DFT results

Task: estimate the N12 result for Au2Ag8InSn (space group Cm, monoclinic).
Answer: ΔE_f 0.0 eV per atom

Task: estimate the DFT (r2SCAN) result for CdCu2O3 (space group Pmmn, orthorhombic) (remark: doubtful: a missing or small moment may come from starting with too little spin, or none).
Answer: average DOS within approximately ±0.4 eV of the Fermi level 0.285 states/eV per atom

Q: What does PBEsol+DMFT give for B20 CrGe (space group P213, cubic) (pressure: 3 GPa)?
A: The largest paramagnetic-state d-shell local moment at long times is 0.840 Bohr magnetons, the largest unscreened (instantaneous) d-shell local moment is 2.159 Bohr magnetons and the effective mass enhancement is 1.881.

Q: What does revTPSS give for akimotoite (MgSiO3)?
A: The elastic stiffness coefficient c33 is 352 GPa, the elastic stiffness coefficient c44 is 104 GPa and the elastic stiffness coefficient c66 is 146 GPa.
In the lab, it shows a C33 of 382 GPa (ilmenite structure, 298 K), a C44 of 106 GPa (ilmenite structure, 298 K) and a C66 of 152 GPa (ilmenite, single crystal).

Task: estimate the r2SCAN+rVV10 result for B3N3H3Br3 (space group Pnma).
Answer: occupation n_2p per B atom 1.4, B 2p-band center vs. VBM (occupied states) -3.63 eV, occupation n_2p per N atom 4.2, N 2p-band center vs. VBM (occupied states) -4.35 eV, occupation n_1s per H atom 0.5 and H 1s-band center vs. VBM (occupied states) -6.10 eV

Q: What does DFT (r2SCAN) give for Y2Ge3N4 (space group Pma2)?
A: The ΔE_f is -0.8 eV per atom.

Task: estimate the r2SCAN+rVV10 with HSE06 band edges result for SnS on CdPSe3.
Answer: conduction band offset ΔE_c (positive if lower in CdPSe3) 0.869 eV

Q: What does DFT (r2SCAN) give for Sr7NbSi2N9 (space group P21/m)?
A: The ΔE_f is -1.2 eV per atom.

Task: estimate the DFT (r2SCAN) result for Ni4AuIn (space group F-43m, cubic).
Answer: V_zz(Ni) -1.23 ×10²¹ V/m², η of the EFG at Ni 0.00, modulus of the nickel nuclear quadrupole coupling e²Qq/h 4.82 MHz, highest Ni NQR frequency 2.41 MHz, V_zz(Au) 0.00 ×10²¹ V/m² and V_zz(In) 0.00 ×10²¹ V/m²

Q: What does DFT (r2SCAN) give for Sc12Ni6P (space group Im-3, cubic)?
A: The unscreened free-electron (Drude) plasma energy is 1.73 eV, the energy of the lowest plasmon mode is 13.64 eV, the solar energy absorption of an opaque layer is 46 %, the fraction of daylight transmitted by a 10-nm-thick film is 24 % and the average imaginary part of the interband relative permittivity (800–2500 nm) is 36.

Q: What does DFT (r2SCAN) give for a self-localized hole in YAG (Y3Al5O12)?
A: The energy gain upon self-trapping is 0.69 eV, the level energy relative to the VBM (E − E_VBM) is 2.21 eV, the lattice deformation energy is 1.52 eV and the hopping energy barrier E_hop is 0.05 eV.

Task: estimate the DFT (PBEsol) result for CdO (space group Fm-3m) (+1.6% biaxial strain in the (001) plane, other dimensions held).
Answer: lowest optical phonon frequency at Γ (imaginary shown as negative) 216.7 cm-1

Task: estimate the r2SCAN+SOC result for RuCoNi2Si8 (space group P4/mmm).
Answer: average DOS within approximately ±0.4 eV of the Fermi level 0.299 states/eV per atom

Task: estimate the r2SCAN+U result for Ba2Fe6O11 (space group P-6, hexagonal).
Answer: E(trial's own order) − E(lowest order found, collinear or not) 14.5 meV per magnetic atom, frozen-geometry noncollinear (NCL) energy gain 11.8 meV per magnetic atom, angle between the nearest non-collinear spins 120 degrees, E(lowest collinear) − E(noncollinear) 14.5 meV per magnetic atom, energy gain of noncoplanar order over the lowest coplanar or collinear state 0.0 meV per magnetic atom and stabilization energy of the lowest collinear or noncollinear state relative to the ferromagnet 291 meV per magnetic atom

Task: estimate the DFT (r2SCAN) result for Si2CGe (space group P-4m2, tetragonal).
Answer: V/N 15 Å^3/atom

Q: What does DFT (r2SCAN) give for YbCdPb (space group P-62m, hexagonal)?
A: The bare plasma frequency ω_pl is 1.76 eV, the Fermi velocity v_F (rms) is 3.07 ×10⁵ m/s, the electrical resistivity times electron MFP is 53.3 ×10⁻¹⁶ Ω m², the smallest principal plasma frequency is 1.68 eV, the largest intraband plasma frequency is 1.91 eV and the best-axis ρλ is 50.8 ×10⁻¹⁶ Ω m².